Calculated properties

With r²SCAN shifted to the HSE06 gap+SOC, we obtain for K6 Po2 Se1 [Immm, orthorhombic] a na(589 nm) of 2.21, a refractive index nb at 589 nm of 2.27 and a nc(589 nm) of 2.25.
With r²SCAN shifted to the HSE06 gap+SOC, we obtain for potassium yttrium actinium telluride (K2YAcTe4) [P2/m, monoclinic] a n(589 nm, E ⊥ ab) of 2.51, a refractive index nb at 589 nm of 2.76 and a na(589 nm) of 2.79.
Calculations on Cl2 F1 Y1 [Immm, orthorhombic] with r²SCAN+rVV10 shifted to the HSE06 gap yield a na(589 nm) of 1.78, a refractive index nb at 589 nm of 1.61 and a nc(589 nm) of 1.72.
Calculations on C17H15BrN2O3 [P-1, triclinic] with r²SCAN+rVV10 shifted to the HSE06 gap yield a refractive index at 589 nm for light polarized at 12° to a of 1.65, a principal refractive index at 589 nm (axis inclined 23° to c) of 1.83 and a refractive index at 589 nm nearly normal to the ac plane of 1.90.
Calculations on C7H10O5 [P1, triclinic] with r²SCAN+rVV10 shifted to the HSE06 gap yield a n (λ = 589 nm, E at 17° to b) of 1.55, a principal refractive index at 589 nm (axis inclined 55° to c) of 1.60 and a refractive index at 589 nm for light polarized at 33° to a of 1.62.
Calculations on K1 Rb1 S1 Si1 Te2 [C2/m, monoclinic] with r²SCAN+rVV10 shifted to the HSE06 gap yield a refractive index nb at 589 nm of 2.04, a principal refractive index at 589 nm (axis inclined 59° to c) of 2.23 and a refractive index at 589 nm for light polarized at 21° to a of 2.39.
With r²SCAN+rVV10 shifted to the HSE06 gap, we obtain for I4 In1 Na1 O12 [P21/c, monoclinic] a refractive index nb at 589 nm of 1.99, a RI at 589 nm (close to the ab-plane normal) of 2.04 and a refractive index at 589 nm for light polarized at 6° to a of 2.19.
With r²SCAN shifted to the HSE06 gap, we obtain for Br2 C1 Eu1 N2 Sr1 [Cm, monoclinic] a principal refractive index at 589 nm (axis inclined 22° to c) of 1.79, a refractive index nb at 589 nm of 1.80 and a refractive index at 589 nm for light polarized at 14° to a of 2.02.
With r²SCAN+U shifted to the HSE06 gap, we obtain for lead iron oxide (PbFeO4) [P2/c, monoclinic] a principal refractive index at 589 nm (axis inclined 19° to c) of 2.50, a n (λ = 589 nm, E at 27° to b) of 3.66 and a refractive index at 589 nm for light polarized at 36° to a of 4.03.
With r²SCAN shifted to the HSE06 gap, we obtain for niobium iridium tin germanide (Nb2Ir2SnGe) [Pm, monoclinic] a refractive index nb at 589 nm of 5.52, a refractive index at 589 nm for light polarized at 13° to a of 5.53 and a principal refractive index at 589 nm (axis inclined 32° to c) of 5.55.
With r²SCAN+U shifted to the HSE06 gap, we obtain for nickel chromium oxide (NiCr5O9) [P-3, trigonal] a refractive index at 589 nm (E ⊥ c) of 2.71 and a nc(589 nm) of 2.58.
With r²SCAN+rVV10 shifted to the HSE06 gap, we obtain for C13H8CuN7S [P21/m, monoclinic] a refractive index nb at 589 nm of 1.51, a principal refractive index at 589 nm (axis inclined 52° to c) of 2.01 and a refractive index at 589 nm for light polarized at 37° to a of 2.46.
With r²SCAN+U+rVV10 shifted to the HSE06 gap, we obtain for potassium silver iron bromide (KAgFe2Br8) [P-3, trigonal] a refractive index at 589 nm (E ⊥ c) of 2.30 and a nc(589 nm) of 2.23.
With r²SCAN+rVV10 shifted to the HSE06 gap, we obtain for C14H8O3 [C2/c, monoclinic] a principal refractive index at 589 nm (axis inclined 31° to c) of 1.56, a refractive index at 589 nm for light polarized at 57° to a of 2.25 and a refractive index nb at 589 nm of 2.46.
Calculations on K2In3GaBr6 [C2/m] with r²SCAN+rVV10 shifted to the HSE06 gap yield a refractive index at 589 nm for light polarized at 49° to a of 2.27, a refractive index nb at 589 nm of 2.27 and a principal refractive index at 589 nm (axis inclined 34° to c) of 2.28.
With r²SCAN+rVV10 shifted to the HSE06 gap, we obtain for thallium neptunium chloride (TlNpCl6) [P-31c, trigonal] a refractive index at 589 nm (E ⊥ c) of 2.18 and a nc(589 nm) of 2.21.
Calculations on cesium terbium yttrium sulfide (Cs2TbYS4) [P-3m1, trigonal] with r²SCAN+rVV10 shifted to the HSE06 gap yield a refractive index at 589 nm (E ⊥ c) of 2.29 and a nc(589 nm) of 2.23.
Calculations on C14H9BrO3S [P21, monoclinic] with r²SCAN+rVV10 shifted to the HSE06 gap yield a na(589 nm) of 1.72, a refractive index nb at 589 nm of 2.01 and a n(589 nm, E ⊥ ab) of 2.87.
Calculations on Cs2PbPuO6 [C2/m] with r²SCAN shifted to the HSE06 gap yield a refractive index nb at 589 nm of 2.73, a refractive index at 589 nm for light polarized at 25° to a of 2.82 and a principal refractive index at 589 nm (axis inclined 36° to c) of 3.08.
Calculations on palladium tin sulfide (PdSnS4) [P2/m, monoclinic] with r²SCAN+rVV10 shifted to the HSE06 gap yield a principal refractive index at 589 nm (axis inclined 37° to c) of 4.32, a refractive index at 589 nm for light polarized at 37° to a of 4.11 and a refractive index nb at 589 nm of 4.40.
Calculations on N4 Na3 O12 Tl1 [R32, rhombohedral] with r²SCAN shifted to the HSE06 gap yield a refractive index at 589 nm (E ⊥ c) of 1.77 and a nc(589 nm) of 1.45.
With r²SCAN+U shifted to the HSE06 gap, we obtain for sodium lithium uranium chloride (NaLi2UCl6) [R3, rhombohedral] a refractive index at 589 nm (E ⊥ c) of 1.77 and a nc(589 nm) of 1.76.
Calculations on C11H17ClO3Pd [P-1] with r²SCAN+rVV10 shifted to the HSE06 gap yield a refractive index at 589 nm for light polarized at 37° to a of 1.66, a n (λ = 589 nm, E at 30° to b) of 1.76 and a principal refractive index at 589 nm (axis inclined 44° to c) of 1.79.
Calculations on Bi1 Li1 O7 P2 [P21, monoclinic] with r²SCAN shifted to the HSE06 gap yield a principal refractive index at 589 nm (axis inclined 34° to c) of 1.75, a refractive index at 589 nm for light polarized at 12° to a of 1.78 and a refractive index nb at 589 nm of 1.79.
Calculations on Cs5SbS4Br2 [Amm2] with r²SCAN+rVV10 shifted to the HSE06 gap yield a na(589 nm) of 1.85, a refractive index nb at 589 nm of 1.83 and a nc(589 nm) of 1.84.
Calculations on TlCaBrCl2 [Cmcm] with r²SCAN+rVV10 shifted to the HSE06 gap yield a na(589 nm) of 1.97, a refractive index nb at 589 nm of 2.00 and a nc(589 nm) of 1.95.
Calculations on barium neodymium gallium oxide (BaNdGaO4) [P212121, orthorhombic] with r²SCAN shifted to the HSE06 gap yield a na(589 nm) of 1.98, a refractive index nb at 589 nm of 2.00 and a nc(589 nm) of 1.99.
With r²SCAN+U shifted to the HSE06 gap, we obtain for Br1 Cl4 Na1 U1 [C2/m, monoclinic] a refractive index at 589 nm for light polarized at 13° to a of 1.64, a refractive index nb at 589 nm of 1.68 and a principal refractive index at 589 nm (axis inclined 34° to c) of 1.71.
With r²SCAN+rVV10 shifted to the HSE06 gap, we obtain for C10H13NO2S [P-1] a refractive index at 589 nm for light polarized at 37° to a of 1.60, a principal refractive index at 589 nm (axis inclined 43° to c) of 1.77 and a n (λ = 589 nm, E at 52° to b) of 1.85.
With r²SCAN shifted to the HSE06 gap, we obtain for KCu2H3 [Cmcm] a na(589 nm) of 2.28, a refractive index nb at 589 nm of 1.98 and a nc(589 nm) of 2.64.
With r²SCAN shifted to the HSE06 gap, we obtain for Mo1 Na1 O6 Te1 [P-31c, trigonal] a refractive index at 589 nm (E ⊥ c) of 3.02 and a nc(589 nm) of 1.96.
Calculations on ordered ZnTe0.5S0.5 [Cm, monoclinic] with r²SCAN shifted to the HSE06 gap yield a principal refractive index at 589 nm (axis inclined 6° to c) of 2.74, an index of refraction at 589 nm approximately perpendicular to the bc-plane of 2.75 and a refractive index nb at 589 nm of 2.79.